formula; space group; case; method; remark; result
NbRh5; -; film with its surfaces parallel to the (100) planes, thickness ≈ 8 Å; PBEsol+DMFT; -; "largest long-lived d-shell local moment in the paramagnetic state 0.225 μ_B; largest instantaneous d-shell magnetic moment 1.714 μ_B; quasiparticle mass renormalisation 1.240"
tetragonal Y3Cu2Zn; P4/mmm, No. 123; -; r2SCAN; -; "colour parameter L* 72; a* coordinate in CIELAB color space -2; b* (CIELAB color) 7; C* value in CIELAB color space 7"
orthorhombic CsEuZnO3; Cmcm, No. 63; -; r2SCAN; -; net magnetization 1.00 μB/atom
LiGa(NH2)4; P21/c; -; r²SCAN+rVV10; -; "K/G 1.81; longitudinal sound velocity 4.06 km/s; transverse elastic wave velocity vt 2.29 km/s; mean sound speed 2.55 km/s; ΘD 374 K; minimal lattice thermal conductivity (k_min) 1.2 W/mK"
rhombohedral Li16Nb2ON8; R-3, No. 148; -; r²SCAN+SOC; -; "spin-orbit-induced spin splitting in the valence band 0.00 meV; valence-band spin-splitting coefficient α 0.00 eV Å; spin splitting of the conduction band 0.00 meV; CB spin-splitting coefficient α 0.00 eV Å"
Pd7Au2; P-31m; -; EAM (force field); -; incompressibility 183 GPa
monoclinic MnFe3Nb8O24; P2, No. 3; -; r²SCAN+U; the magnetic order is undecided; "maximum magnetic moment on an individual atom 4.19 μ_B; saturation magnetic polarisation Js 0.19 T; energy gain of the FM state over the most stable alternative spin configuration 0.0 meV per magnetic atom"
amorphous Si56N44 at 2.637 g/cm³; -; -; r²SCAN+rVV10; "a learned potential made the glass; this method failed its lab check; its conductivities tend to be low"; "thermal conductivity (Allen-Feldman, 300 K) 1.04 W/mK; 300 K thermal diffusivity 0.556 mm²/s"